Crystal	Symmetry	System	Functional	Remark	Enthalpy of formation [eV per atom]
F9K8O6Ta2Tl3	I4mm, no. 107	-	r²SCAN	-	-2.68
Ag5Mg6Sn	Immm, no. 71	-	r²SCAN	-	-0.18
LaNbS4	I4_1/a, no. 88	-	LDA	doubtful: it includes the strain energy of another functional's geometry	-1.41
Cl9KTl3V2	C2/m, no. 12	-	r2SCAN+U+rVV10	-	-1.46
InNiTi	P6_3/mmc, no. 194	-	r²SCAN	-	-0.28
AgCa2LiP2	P-6m2, no. 187	-	SevenNet-0 (machine-learned potential)	-	-0.88
AlIn3PSb3	R3m, no. 160	-	r2SCAN+D3(BJ)-ATM	-	-0.24
CoFe2RuSc2	C2/m, no. 12	-	r²SCAN	-	-0.32
MgTe5Y4	I4/m, no. 87	-	r2SCAN+rVV10	-	-1.41
F8Ni3Tl2	C2/m, no. 12	-	r2SCAN+U	-	-2.17
La2TiRh4Sb3	P-4m2	-	r²SCAN	-	-0.96
Ag4Br5Na	I4/mmm, no. 139	-	r2SCAN+D3(BJ)-ATM	doubtful: it includes the strain energy of another functional's geometry	-0.85
N2O3Zr3	Cmcm, no. 63	-	r²SCAN	-	-2.90
CaMg6Sc	P-6m2	-	r2SCAN-L	-	-0.03
Ba2CdC3N6	C2/m	-	LDA	doubtful: it includes the strain energy of another functional's geometry	-0.61
PbTe2Zn	P3m1, no. 156	two-dimensional crystal, layer number N = 1	r2SCAN+D3(BJ)	-	-0.25
Au2FePd5	I4/mmm, no. 139	-	r²SCAN	-	-0.09
BGe4Mn6Nb6Sb	P-62m, no. 189	-	r²SCAN	-	-0.39
Br6CsKU	F-43m, no. 216	-	r²SCAN	-	-1.94
MoPd4	R-3m, no. 166	-	r²SCAN	-	-0.02
Al3Co4Fe	P4/mmm, no. 123	-	r²SCAN	-	-0.45
Cd2P4SiSn	I-4, no. 82	-	PET-OMat-S (machine-learned potential)	-	-0.16
zinc-blende GeSi	-	-	HSE06+D3	-	0.02
BaGaBi	P3m1	-	MS2	-	-0.64
Cr3Mn4V	Pmmm, no. 47	-	r²SCAN	-	-0.06
Ge2PbSnTe6	P312, no. 149	-	LAK	doubtful: it includes the strain energy of another functional's geometry	-0.13
CuNb3O8	C2/c, no. 15	-	MACE-MPA-0 (machine-learned potential)	-	-2.41
La2PbI2	R-3m	-	PET-OMat-S (machine-learned potential)	doubtful: it includes the strain energy of another functional's geometry	-1.23
C14H14ClNO4	Cc, no. 9	-	r2SCAN+rVV10	-	-0.27
As3Ca4Cu4Sb	I4mm, no. 107	-	r2SCAN+SOC	-	-0.81
C10H4F2O2S	Pnma, no. 62	-	SevenNet-0 (machine-learned potential)	doubtful: it includes the strain energy of another functional's geometry	-0.31
Au3MgZn	P2_1/m, no. 11	-	r²SCAN	-	-0.37